Simulation summary

Pt3CuGe6 in R-3m (on the lattice of Pt3CuSi6) was studied in DFT (r2SCAN), where its density of states within about 0.2 eV of the Fermi level equals 0.253 states/eV per atom.

Within r2SCAN+rVV10, Sb–Te glass (46 at.% Sb and 54 at.% Te) (remark: a learned potential made the glass) is found to have a harmonic heat capacity (500 K) of 0.198 J/(g K) and a harmonic heat capacity (600 K) of 0.199 J/(g K).

Within DFT (r2SCAN), Ni3RuGe2 in Pmc2_1, orthorhombic is found to have a nearest neighbours (Ni–Ge) of 2.28 Å and a nearest neighbours (Ru–Ge) of 2.47 Å.

Within hybrid DFT (HSE06), AgCrZrS4 in P2, monoclinic is found to have a computed band gap of 1.73 eV.

Within DFT-PBEsol, TiCuAl in Immm, orthorhombic (remark: without LO-TO splitting) is found to have a highest zone-center phonon frequency of 383 cm⁻¹.

Within DFT (r2SCAN), BaZnIn3 in I-4m2, tetragonal is found to have a width of hyperbolic range of 0.00 eV and a mean interband ε2 from 800 to 2500 nm of 21.

Antisite Sc on the Sb sublattice (ScSb) in CuScSb2S5 in Cmc2_1, orthorhombic (site 4a at 0 0.35 0.78, in the growth that favours it most) was studied in r2SCAN+rVV10 with HSE06 band edges, where its formation energy with Fermi level at valence band top (charge +2) equals 1.33 eV, its formation energy with Fermi level at valence band top (charge 0) equals 0.66 eV, its formation energy with Fermi level at valence band top (charge -1) equals 2.32 eV and its formation energy with Fermi level at valence band top (charge -2) equals 3.77 eV.

Within r2SCAN+rVV10 shifted to the HSE06 gap, Rb3Bi2USe6 in C2/m, monoclinic is found to have a computed onset above band gap of 0.28 eV, an onset of direct absorption at 10 per μm of 3.62 eV, a direct absorption at 589 nm of 8.0 per μm and an efficiency of an ideal solar cell 0.5 μm thick by direct absorption of 25.5 %.